crystal, space group, theory, remark, result
C2H10CdCl4N2 (ethylenediammonium tetrachlorocadmate), P21/c, r2SCAN+rVV10, -, elastic constant (C46) -0.3 GPa
silver platinum scandium oxide (AgPtScO4), Imma, r2SCAN, -, elastic constant (C44) 31.2 GPa; elastic constant (C55) 39.1 GPa; elastic constant (C66) 21.1 GPa
ordered Mg0.25Cd0.75Te, Amm2, r2SCAN+rVV10, -, elastic constant (C11) 63.6 GPa; elastic constant (C12) 25.1 GPa; elastic constant (C13) 36.3 GPa; elastic constant (C22) 63.1 GPa; elastic constant (C23) 36.2 GPa; elastic constant (C33) 51.8 GPa
BaTiTeO6, P312, r2SCAN, -, elastic constant (C11) 209 GPa; elastic constant (C12) 105 GPa; elastic constant (C13) 52.1 GPa; elastic constant (C33) 110 GPa; elastic constant (C44) 35.2 GPa; elastic constant (C15) -17.8 GPa
scandium zirconium platinum silicide (ScZrPt4Si2), Amm2, r2SCAN, -, elastic constant (C44) 85.6 GPa; elastic constant (C55) 69.6 GPa; elastic constant (C66) 93.2 GPa
rubidium potassium lead oxide (RbKPbO3), C2/c, r2SCAN, -, elastic constant (C11) 65.4 GPa; elastic constant (C12) 30.2 GPa; elastic constant (C13) 22.2 GPa; elastic constant (C22) 73.2 GPa; elastic constant (C23) 28.7 GPa; elastic constant (C33) 87.1 GPa
lanthanum magnesium phosphide (La6Mg23P), Fm-3m, r2SCAN, -, elastic constant (C11) 57.4 GPa; elastic constant (C12) 32.4 GPa; elastic constant (C44) 32.4 GPa
Pu-Ni compound PuNi4, C2/m, r2SCAN, -, elastic constant (C46) 9.7 GPa
CaSc4O6, Cmcm, r2SCAN, -, elastic constant (C44) 54.3 GPa; elastic constant (C55) 70.6 GPa; elastic constant (C66) 119 GPa
calcium platinum phosphide (Ca2PtP), Amm2, r2SCAN, -, elastic constant (C11) 156 GPa; elastic constant (C12) 13.4 GPa; elastic constant (C13) 49.2 GPa; elastic constant (C22) 90.2 GPa; elastic constant (C23) 56.4 GPa; elastic constant (C33) 108 GPa
strontium ruthenium oxide (SrRuO4), I41/amd, r2SCAN, -, elastic constant (C11) 105 GPa; elastic constant (C12) 34.5 GPa; elastic constant (C13) 39.9 GPa; elastic constant (C33) 154 GPa; elastic constant (C44) 19.5 GPa; elastic constant (C66) 3.6 GPa
C7H3BrFNO3, P21, r2SCAN+rVV10, -, elastic constant (C46) -1.1 GPa
silver hafnium telluride (Ag2HfTe3), C2/m, r2SCAN+rVV10, -, elastic constant (C44) 20.2 GPa; elastic constant (C55) 22.1 GPa; elastic constant (C66) 10.1 GPa; elastic constant (C15) 4.8 GPa; elastic constant (C25) 7.7 GPa; elastic constant (C35) 7.0 GPa
Magnéli phase Ti5O9, -, r2SCAN+U, -, elastic constant (C11) 286 GPa; elastic constant (C12) 123 GPa; elastic constant (C13) 141 GPa; elastic constant (C22) 333 GPa; elastic constant (C23) 116 GPa; elastic constant (C33) 316 GPa
hafnium manganese phosphide (Hf3Mn4P4), Immm, r2SCAN, -, elastic constant (C11) 261 GPa; elastic constant (C12) 101 GPa; elastic constant (C13) 93.9 GPa; elastic constant (C22) 214 GPa; elastic constant (C23) 39.9 GPa; elastic constant (C33) 295 GPa
Y-Mg-Al compound YMg6Al, Amm2, r2SCAN, elastically unstable, elastic constant (C44) -31.6 GPa; elastic constant (C55) 22.0 GPa; elastic constant (C66) 9.6 GPa
magnesium cobalt antimonide (MgCoSb), R-3m, r2SCAN, -, elastic constant (C11) 153 GPa; elastic constant (C12) 60.3 GPa; elastic constant (C13) 26.0 GPa; elastic constant (C33) 171 GPa; elastic constant (C44) 60.5 GPa; elastic constant (C14) 4.1 GPa
Nd2(C3H2O6)3·6H2O, R32, r2SCAN+rVV10, -, elastic constant (C11) 64.1 GPa; elastic constant (C12) 39.9 GPa; elastic constant (C13) 30.2 GPa; elastic constant (C33) 42.7 GPa; elastic constant (C44) 25.3 GPa; elastic constant (C14) -8.0 GPa
lanthanum iron germanide (LaFeGe2), P-1, r2SCAN, -, elastic constant (C24) -9.4 GPa; elastic constant (C25) -3.6 GPa; elastic constant (C26) 7.4 GPa; elastic constant (C34) -8.0 GPa; elastic constant (C35) 3.0 GPa; elastic constant (C36) -5.3 GPa
Sr-Pd-Sn compound SrPd3Sn2, P6/mmm, r2SCAN, -, elastic constant (C11) 123 GPa; elastic constant (C12) 58.9 GPa; elastic constant (C13) 78.0 GPa; elastic constant (C33) 204 GPa; elastic constant (C44) 43.3 GPa
C4H12Cu3Mo2N2O10, P-1, r2SCAN+U+rVV10, -, elastic constant (C44) 30.1 GPa; elastic constant (C55) 25.9 GPa; elastic constant (C66) 29.2 GPa; elastic constant (C14) -1.5 GPa; elastic constant (C15) 10.3 GPa; elastic constant (C16) -6.1 GPa
strontium gallium ruthenium oxide (Sr6Ga2RuO12), C2/m, r2SCAN, -, elastic constant (C44) 66.0 GPa; elastic constant (C55) 66.7 GPa; elastic constant (C66) 64.9 GPa; elastic constant (C15) -0.2 GPa; elastic constant (C25) 0.4 GPa; elastic constant (C35) 0.4 GPa
C12H8CdI2N2, C2/c, r2SCAN+rVV10, -, elastic constant (C11) 17.2 GPa; elastic constant (C12) 5.0 GPa; elastic constant (C13) 11.0 GPa; elastic constant (C22) 42.2 GPa; elastic constant (C23) 8.8 GPa; elastic constant (C33) 20.5 GPa
RhSi4P4, P1, r2SCAN, -, elastic constant (C44) 46.3 GPa; elastic constant (C55) 35.7 GPa; elastic constant (C66) 61.5 GPa; elastic constant (C14) 2.8 GPa; elastic constant (C15) -5.5 GPa; elastic constant (C16) 0.4 GPa
As2SeS2, P21/c, r2SCAN+rVV10, -, elastic constant (C46) -6.2 GPa
V2WRu3, P4/mmm, r2SCAN, -, elastic constant (C11) 446 GPa; elastic constant (C12) 192 GPa; elastic constant (C13) 229 GPa; elastic constant (C33) 392 GPa; elastic constant (C44) 110 GPa; elastic constant (C66) 97.4 GPa
potassium europium iodide (KEu2I5), P21/c, r2SCAN+rVV10, -, elastic constant (C11) 35.2 GPa; elastic constant (C12) 16.0 GPa; elastic constant (C13) 16.0 GPa; elastic constant (C22) 35.0 GPa; elastic constant (C23) 13.4 GPa; elastic constant (C33) 30.3 GPa
thulium iron oxide (TmFe2O4), C2/m, r2SCAN+U, -, elastic constant (C11) 253 GPa; elastic constant (C12) 134 GPa; elastic constant (C13) 134 GPa; elastic constant (C22) 257 GPa; elastic constant (C23) 125 GPa; elastic constant (C33) 217 GPa
V-Pd-Au compound V2Pd8Au, C2/m, r2SCAN, -, elastic constant (C46) -3.5 GPa
yttrium nickel zinc silicide (Y2NiZnSi2), Pmm2, r2SCAN, -, elastic constant (C11) 137 GPa; elastic constant (C12) 57.9 GPa; elastic constant (C13) 57.6 GPa; elastic constant (C22) 207 GPa; elastic constant (C23) 75.7 GPa; elastic constant (C33) 206 GPa
strontium platinum iridium oxide (Sr2PtIrO6), C2/m, r2SCAN, -, elastic constant (C11) 178 GPa; elastic constant (C12) 71.6 GPa; elastic constant (C13) 78.0 GPa; elastic constant (C22) 237 GPa; elastic constant (C23) 137 GPa; elastic constant (C33) 253 GPa
Ba3SrN2F2, Cm, r2SCAN, -, elastic constant (C44) 29.8 GPa; elastic constant (C55) 16.3 GPa; elastic constant (C66) 23.6 GPa; elastic constant (C15) 1.4 GPa; elastic constant (C25) -1.5 GPa; elastic constant (C35) -6.8 GPa